compound & symmetry & theory & unit cell volume [Å³] & number of atoms in the cell \\
\hline
Ti2Ni3 & C2/m, monoclinic & GGA-PBEsol & 123.3 & 10 \\
TiNbAl4 & F-43m, cubic & MACE-MPA-0 (machine-learned potential) & 386.6 & 24 \\